Q: What does HSE06 give for Cs2CaZn2S4 (C2/m)?
A: The unit cell volume is 486.6 Å³, the number of formula units Z is 2 and the volume per atom is 27.04 Å³.

Task: estimate the PBEsol result for Pd8Zn2Pb (C2/m).
Answer: unit cell volume (22 atoms) 330.2 Å³

Task: estimate the r²SCAN result for La3FeO7 (Cmcm).
Answer: volume of the unit cell 612.0 Å³ and number of formula units Z 4

Task: estimate the PBEsol result for ScTa (Pmmn).
Answer: unit cell volume 78.76 Å³ and number of atoms in the cell 4

Q: What does r2SCAN+rVV10 give for TaMoS4 (Pm)?
A: The cell volume is 112.0 Å³ and the number of formula units Z is 1.

Q: What does PBE give for fluorite-type PtAl2 (Fm-3m)?
A: The conventional cell volume (12 atoms) is 210.1 Å³.

Task: estimate the WC result for SrZn2Te3 (P-3m1).
Answer: conventional cell volume (6 atoms) 160.8 Å³

Q: What does r2SCAN+rVV10 give for Li2SrSnBr6 (C2/c)?
A: The cell volume V (40 atoms) is 1260 Å³ and the volume per atom is 31.49 Å³.

Task: estimate the BLYP result for 1T-TiS2 (remark: it relaxed far from the starting structure).
Answer: cell volume 121.6 Å³ and number of formula units Z 1

Q: What does r²SCAN give for GaAlPAs (P3m1)?
A: The cell volume is 172.5 Å³ and the number of formula units Z is 2.

Q: What does PBE give for NbFeP (Pnma)?
A: The unit cell volume is 153.4 Å³ and the number of atoms in the cell is 12.

Q: What does PBEsol give for In3GaPAs3 (Pmm2)?
A: The volume of the unit cell (8 atoms) is 208.7 Å³.

Q: What does RPBE give for GeSc2Te4 (Cccm)?
A: The conventional cell volume (28 atoms) is 866.8 Å³ and the volume per atom is 30.96 Å³.

Task: estimate the Stillinger-Weber (force field) result for Hg4SSeTe2 (Pm).
Answer: unit cell volume 239.4 Å³, number of formula units Z 1 and volume per atom 29.93 Å³

Task: estimate the r²SCAN result for GdCo2Si2 (I4/mmm).
Answer: unit cell volume 146.2 Å³, number of formula units Z 2 and volume per atom 14.62 Å³

Task: estimate the PBEsol result for MgSb2O6 (C2/m).
Answer: unit cell volume (18 atoms) 222.7 Å³

Q: What does r²SCAN give for MnFe2B4 (Immm)?
A: The conventional cell volume is 110.9 Å³, the number of atoms in the cell is 14 and the volume per atom is 7.920 Å³.

Task: estimate the r2SCAN+D4 result for C10H4As2S2 (P21/c).
Answer: unit cell volume (36 atoms) 543.3 Å³

Q: What does PBE give for W3Mo2 (Fmmm)?
A: The unit cell volume (20 atoms) is 319.6 Å³.

Task: estimate the PBEsol result for BaSrCa2As2O (I4mm).
Answer: cell volume V (Z = 2) 350.8 Å³ and volume per atom 25.05 Å³

Task: estimate the PBEsol result for In2Al2GaSb5 (C2).
Answer: conventional cell volume (20 atoms) 619.0 Å³ and volume per atom 30.95 Å³

Task: estimate the EAM (force field) result for AgCu3Au3 (I4mm).
Answer: cell volume V 208.9 Å³ and number of formula units Z 2

Task: estimate the r²SCAN result for BaLa3 (P4/mmm).
Answer: conventional cell volume (Z = 1) 167.1 Å³

Q: What does BEEF-vdW give for Fe6GaTl (P4/mmm)?
A: The unit-cell volume is 107.4 Å³ and the number of formula units Z is 1.

Q: What does LAK give for Cd3PtGa3Ge2 (P-62m)?
A: The volume of the conventional unit cell (Z = 1) is 180.8 Å³.

Q: What does PET-OMat-S (machine-learned potential) give for anhydrite-type NaO4Cl?
A: The conventional cell volume (24 atoms) is 342.5 Å³ and the volume per atom is 14.27 Å³.

Q: What does AM05 give for In2SnPb (F222)?
A: The cell volume (16 atoms) is 442.4 Å³.

Q: What does PBEsol give for Ag2HgSi (F-43m)?
A: The unit cell volume (Z = 4) is 285.5 Å³.

Q: What does r²SCAN give for Ba4GeAs (P4/mmm)?
A: The cell volume is 250.0 Å³, the number of formula units Z is 1 and the volume per atom is 41.66 Å³.

Task: estimate the PBE result for NbW3O8 (P2/m).
Answer: unit cell volume 137.7 Å³ and number of formula units Z 1

Task: estimate the r2SCAN+rVV10 result for Li7Ni8CuBi8 (Fm-3m).
Answer: unit-cell volume (Z = 4) 1688 Å³

Task: estimate the LDA result for ScTaP2 (R-3m).
Answer: volume of the unit cell (hexagonal axes, Z = 3) 196.1 Å³